First-principles data

Formula & Space group & Functional & Result \\
\hline
Ga3AlP2As2 & Fmm2 & PET-OMAD-S (machine-learned potential) & volume of the unit cell 686.1 Å³; number of formula units Z 4 \\
GaMoTe2 & P1 & r2SCAN+rVV10 & conventional cell volume (Z = 18) 2184 Å³ \\
Sc$_{2}$PbTe$_{4}$ & No. 62 & r2SCAN+rVV10 & conventional cell volume 853.7 Å³; number of atoms in the cell 28; volume per atom 30.49 Å³ \\
OsSc$_{2}$Mg$_{3}$ & No. 123 & HSE06 & cell volume V (Z = 1) 127.8 Å³; volume per atom 21.30 Å³ \\
BiPd$_{2}$Ca$_{2}$ & No. 71 & r²SCAN & volume of the conventional unit cell (Z = 2) 235.0 Å³; volume per atom 23.50 Å³ \\
ZrCo6Ge6 & P6/mmm & SevenNet-0 (machine-learned potential) & cell volume V (13 atoms) 173.2 Å³; volume per atom 13.33 Å³ \\
Cu$_{5}$NiIr$_{4}$ & No. 156 & PBEsol & unit-cell volume 126.7 Å³; number of formula units Z 1 \\
NbTaY$_{6}$O$_{14}$ & No. 12 & PBE & unit cell volume 589.3 Å³; number of formula units Z 2 \\
Y2NiGe3 & Fddd & r²SCAN & unit cell volume (Z = 16) 1883 Å³ \\
TiNiGe2 & Pmn21 & PBE & unit cell volume (8 atoms) 120.6 Å³ \\
Ca4SeS3 & Pm-3m & PET-MAD-S 1.6+D3(BJ) (machine-learned potential) & cell volume V (8 atoms) 188.0 Å³ \\
CuLaSrO$_{4}$ & No. 107 & PET-MAD-S 1.6 (machine-learned potential) & unit cell volume 182.5 Å³; number of atoms in the cell 14; volume per atom 13.04 Å³ \\
Sc3Hf2ZrRu6 & Immm & PET-OMat-S (machine-learned potential) & unit cell volume 403.2 Å³; number of formula units Z 2 \\
Sr$_{3}$BaO$_{4}$ & No. 221 & MACE-MPA-0 (machine-learned potential) & unit cell volume 149.9 Å³; number of formula units Z 1; volume per atom 18.73 Å³ \\
Ni4GaGe3 & Pm & PBEsol & cell volume (Z = 1) 104.5 Å³ \\
LiAlS2 & P41212 & r²SCAN & cell volume V 327.8 Å³; number of atoms in the cell 16 \\